{"compound": "ZrRh₂S₅", "space_group": "P1̄", "method": "r2SCAN+rVV10", "magnetic moment per formula unit [μB]": 0.00}
{"compound": "CoB", "space_group": "Pnma", "method": "HSEsol", "magnetic moment per formula unit [μB]": 0.00}
{"compound": "FeMoGe", "space_group": "F4̄3m", "method": "rev-vdW-DF2", "magnetic moment per formula unit [μB]": 0.00}
{"compound": "Fe₂YSrO₆", "space_group": "Pmn2₁", "method": "r2SCAN+U", "magnetic moment per formula unit [μB]": 0.00}
{"compound": "NiAlPr₂O₆", "space_group": "R3̄", "method": "HSE12s", "remark": "another spin order may be lower", "magnetic moment per formula unit [μB]": 5.0}
{"compound": "SnBa₄TeS₄", "space_group": "P1", "method": "r2SCAN+rVV10", "magnetic moment per formula unit [μB]": 0.00}
{"compound": "Sc₂S₃", "space_group": "Immm", "method": "r2SCAN+rVV10", "magnetic moment per formula unit [μB]": 0.00}
{"compound": "WNi7", "space_group": "Fm-3m", "method": "OFR2", "remark": "another spin order may be lower", "magnetic moment per formula unit [μB]": 1.54}